Task: estimate the r2SCAN result for tetragonal BaTiSe3 in P4mm.
Answer: unit cell volume 130.8 Å³ and number of atoms in the cell 5

Q: What does LDA give for ScCuSn in F-43m?
A: The cell volume is 223.6 Å³, the number of formula units Z is 4 and the volume per atom is 18.63 Å³.

Q: What does r2SCAN give for Nb2Cu in Fmmm?
A: The cell volume (12 atoms) is 190.9 Å³.

Q: What does MACE-MPA-0 (machine-learned potential) give for SrHfO3 in P4/mbm?
A: The volume of the unit cell is 139.6 Å³ and the number of formula units Z is 2.

Task: estimate the r2SCAN result for rhombohedral AuScS2 in R-3m.
Answer: conventional cell volume (hexagonal axes, 12 atoms) 273.6 Å³ and volume per atom 22.80 Å³

Task: estimate the PBEsol result for rock-salt ZrN in Fm-3m.
Answer: unit cell volume (8 atoms) 94.32 Å³ and volume per atom 11.79 Å³

Q: What does PBEsol give for Cd3Pt4In in I4/mmm?
A: The cell volume (Z = 2) is 268.4 Å³.

Q: What does r2SCAN give for trigonal BaLa2ThO6 in P-3m1?
A: The unit cell volume (Z = 1) is 168.9 Å³ and the volume per atom is 16.89 Å³.

Q: What does PET-OMat-S (machine-learned potential) give for hexagonal LaGe2 in P6/mmm?
A: The unit-cell volume (Z = 1) is 73.30 Å³.

Task: estimate the PET-OMAD-S (machine-learned potential) result for tetragonal Li2Be2PSb in P4mm.
Answer: conventional cell volume 90.66 Å³, number of formula units Z 1 and volume per atom 15.11 Å³

Task: estimate the PET-MAD-S 1.6 (machine-learned potential) result for trigonal Ba2H2O2ClBr in P3m1.
Answer: volume of the unit cell 183.1 Å³ and number of formula units Z 1

Q: What does mBEEF give for AgY2AsTe2 in I-4m2?
A: The cell volume is 431.7 Å³ and the number of formula units Z is 2.